Ni3MnFeGaO8 (R3m) by r²SCAN+U → stabilisation energy of spiral magnetic order with respect to the lowest-energy collinear order 0.0 meV per magnetic atom, magnitude of the spin-spiral wave vector q 0 ° per nm, canting angle from collinear alignment of the spin spiral's closest spins that rotate relative to each other 0.00 deg, portion of the energy cost of twisting the magnetic order offset by frustrated couplings 35 %